formula & space group & case & theory & remark & result \\
\hline
C₆H₁₄N₂O₉ & C2/c, no. 15 & - & HSE06 & - & calculated least direct gap 5.33 eV; calculated band gap with spin-orbit coupling 5.12 eV \\
Li₃Ho₂ErSe₆ & C2/m, no. 12 & - & r2SCAN & 4f levels left out & energy above hull 0.0 meV/atom; density 6.02 g/cm³ \\
NbAuLi & Cmme, no. 67 & at 3 GPa & r2SCAN & - & calculated band gap 0.00 eV \\
Hf₂Ru₅B₄ & Pbam, no. 55 & - & r2SCAN & - & resistivity times mean free path along worst axis 51.8 ×10⁻¹⁶ Ω m² \\
GdI₂ & P6₃/mmc, no. 194 & - & r²SCAN+rVV10 & - & mean electron effective mass 43.00 m_e \\
BaAg₅Ga₂ & Immm, no. 71 & - & r2SCAN & - & reflectance (450 nm) 61 %; reflectance (550 nm) 74 %; reflectance (633 nm) 76 %; reflectance (650 nm) 75 % \\
La₂IrGa₁₀ & I4/mmm, no. 139 & - & r2SCAN & - & states at Fermi level with spin-orbit coupling 0.29 per eV per atom \\
CaCu2O4 & I41/a & (211) surface & r²SCAN+U & - & surface ionization energy 5.74 eV \\
KEuSiS₄ & P2₁, no. 4 & - & BEEF-vdW & - & net magnetic moment 0.86 μB/atom \\
SrBi₂HfO₆ & R3, no. 146 & - & r2SCAN & - & mean electron effective mass 0.99 m_e \\
MnZrO₃ & P6₃cm, no. 185 & - & r²SCAN+U & - & energy above hull 10 meV/atom; density 5.28 g/cm³ \\
BaTcO₄Br & C2/m, no. 12 & - & r²SCAN+rVV10 shifted to the HSE06 gap & - & calculated onset above band gap 0.19 eV; onset of direct absorption at 10 per μm 2.73 eV; direct absorption at 589 nm 0.00 per μm; efficiency of an ideal solar cell 0.5 μm thick by direct absorption 12.2 % \\
PdPt₂Be₃ & P3̄m1, no. 164 & - & r2SCAN & - & unscreened plasma energy of free electrons 6.71 eV; least unscreened plasma energy over polarisations 6.62 eV; lowest plasmon 22.83 eV; plasmonic quality −ε1/ε2 at 633 nm 0.38; sunlight absorbed by an opaque piece 35 %; daylight through a 10 nm film 34 % \\
Zr₂AgSi & P1̄, no. 2 & - & a learned potential, on a structure that the potential relaxed and DFT didn't & - & volume by a learned potential, on a structure that it relaxed and DFT didn't 18.65 Å³ per atom; formation energy by a learned potential, on a structure that it relaxed and DFT didn't -0.554 eV per atom; energy above rivals by a learned potential, on a structure that it relaxed and DFT didn't 52 meV per atom \\
Ba₂SrIn₂ & P3̄m1, no. 164 & - & r2SCAN & - & net magnetic moment 0.00 μB/atom \\
SrCaH₄ & Pnma, no. 62 & - & r²SCAN shifted to the HSE06 gap & - & onset of direct absorption at 1 per μm 4.81 eV; calculated onset above band gap 0.75 eV; onset of direct absorption at 10 per μm 4.93 eV; direct absorption at 589 nm 0.00 per μm; efficiency of an ideal solar cell 0.5 μm thick by direct absorption 0.0 % \\
Cu₂Ga₂Te₃S & C2, no. 5 & - & r²SCAN+SOC & The undoped crystal's own electrons and holes change the coefficient by 10 μV/K or more up to 10¹⁸ per cm³ at 900 K, and the second set's often at heavier doping and lower temperature too. Those values hang on the gap, and on giving electrons and holes the same relaxation time. r2SCAN usually makes a gap too narrow. HSE06 gives these bands a gap of 1.36 eV & undoped Seebeck coefficient (best conducting, 600 K) -506 μV/K; undoped Seebeck coefficient (best conducting, 900 K) -331 μV/K; undoped Seebeck coefficient (second, 600 K) -383 μV/K; undoped Seebeck coefficient (second, 900 K) -250 μV/K; undoped Seebeck coefficient (third, 600 K) -199 μV/K; undoped Seebeck coefficient (third, 900 K) -107 μV/K \\
Ba₃Lu₄O₉ & R32, no. 155 & lutetium 4d5/2 core state & HSE06 & - & binding energy from the valence band top 187.42 eV \\
Mg2Cd2Hg2TeS5 & C2 & -1.5% uniaxial strain along [010] & MACE-MPA-0 (machine-learned potential) & without LO-TO splitting & highest zone-center phonon frequency 304 cm-1 \\
Mg₃YTe₄ & Cmmm, no. 65 & +3% biaxial strain in the (001) plane, other dimensions held & r2SCAN & - & mean distance to the nearest neighbour 3.049 Å; shortest distance from Te to its first shell of neighbours 3.004 Å; longest distance from Te to its first shell of neighbours 3.155 Å \\
Rh2IrPt & P4/mmm & - & r2SCAN & metallic, and in good metals electrons carry most of the heat & bulk over shear modulus 1.90; longitudinal sound speed 5.44 km/s; transverse sound speed 3.03 km/s; mean sound speed 3.37 km/s; Debye temperature 414 K; minimum lattice thermal conductivity 1.1 W/(m K) \\
beta-Si₃N₄ & - & defect pair of C substituting for Si and O in an interstitial position & HSE06 & C_Si–O_i can rearrange into a lower defect; the host may rearrange around O_i(-2) & binding energy (positive if they attract) (C_Si(0) + O_i(-2) → C_Si–O_i(-2)) 1.15 eV \\
Zr3Mn2Al6 & Pmmn & - & r2SCAN & - & volume 17.3 Å³/atom \\
melt-quenched amorphous 90.3SiO₂–7.2TiO₂–2.6Y₂O₃ (mol%) & - & - & HSE06 & a learned potential made the glass & calculated gap with tail states 4.977 eV \\